Simulation summary

MnFe4Pt3Ni2 in #12, Co atom occupying a Ni lattice site, 1/6 substitution
functional: BEEF-vdW
remark: doubtful: it includes the strain energy of another functional's geometry
substitution energy: 0.47 eV

wurtz-kesterite Li2ZnGeSe4, S atom occupying a Se lattice site (site 3 of 4), 1/16 substitution
functional: PET-OMat-S (machine-learned potential)
substitution energy: -0.20 eV